Compound & Space group & Case & Theory & Result & measured \\
\hline
hexagonal HfB2 & - & +1.5% uniaxial strain along [11-20] & HSE06 & theoretical E_g 0.00 eV & unstrained HfB2 (P6/mmm): band gap 0 eV (a metal, no gap) \\
La2Rh3Al9 & Cmcm & - & r2SCAN & free-carrier plasma frequency 2.79 eV; square root of the mean-square Fermi velocity 3.52 ×10⁵ m/s; figure of merit ρ_0λ 24.2 ×10⁻¹⁶ Ω m²; lowest plasma frequency ω_p 2.10 eV; maximum plasma frequency 3.28 eV; figure of merit ρλ along the optimal transport axis 18.4 ×10⁻¹⁶ Ω m² & - \\